When holes in ordered Sn0.5Ge0.5Te (space group Pm, No. 6) is calculated with HSE06 with spin–orbit coupling, the Seebeck coefficient (1e+19 cm⁻³ doping, 900 K) is 239 μV K⁻¹, the Seebeck coefficient (1e+20 cm⁻³ doping, 900 K) is 219 μV K⁻¹ and the Seebeck coefficient (1e+21 cm⁻³ doping, 900 K) is 86 μV K⁻¹.
When Al4BaZn9 (space group I4/mcm, No. 140) is calculated with DFT (r2SCAN), the wavelength at the reflectance minimum is 570 nm and the reflectivity at the dip wavelength is 69 %.
We ran hybrid DFT (HSE06) on a N_O center in Al4O15Sr6Y2 (space group C2, No. 5) (2a site at (0, 0.5, 0)) and found that its (0/+1) CTL above the VBM is 1.39 eV, its (0/+1) CTL below the CBM is 4.34 eV, its (-1/0) CTL above the VBM is 2.21 eV and its (-1/0) CTL below the CBM is 3.52 eV.
When TaPd6Cu5 (space group Cmmm) is calculated with DFT (r2SCAN), the bulk modulus K is 182 GPa.
When AsCrLaO (space group P4/nmm, No. 129) is calculated with DFT (r2SCAN), the Im ε_inter at ħω = 3 eV is 8.1 and the Im ε_inter at ħω = 5 eV is 6.1.
When electrons in BiS2 (space group C2/m) is calculated with HSE06 with spin–orbit coupling, the peak thermoelectric power factor per relaxation time at 300 K is 7.8 ×10¹⁰ W/(m K² s), the peak thermoelectric power factor per relaxation time at 600 K is 21 ×10¹⁰ W/(m K² s) and the peak thermoelectric power factor per relaxation time at 900 K is 31 ×10¹⁰ W/(m K² s).
When Bi5F6Ga2O5 (space group P4/mmm, No. 123) (wavelength: 555, thickness: 200) is calculated with DFT (r2SCAN), the plasma energy (minimum over polarisation directions) is 0.00 eV, the intermediate principal plasma energy normalized to the largest is 1, the optical transmission window width above the lowest-energy plasmon is 0.01 eV, the reflectivity at 555 nm is 22 %, the plasmonic FOM (−Re ε/Im ε) at 555 nm is 0.00 and the CIELAB L* is 55.
When La2MgO6Zr (space group R-3, No. 148) is calculated with DFT (r2SCAN), the ΔH_f is -3.65 eV/atom.